Calculated properties

We ran r²SCAN+rVV10 on amorphous Y15Al25O60 (remark: a learned potential made the glass) and found that its Cahill minimum lattice thermal conductivity at 300 K is 1.2 W m-1 K-1, its high-temperature minimum thermal conductivity (Cahill model) is 1.4 W m-1 K-1, its vL is 6.58 km/s and its transverse sound velocity is 3.42 km/s.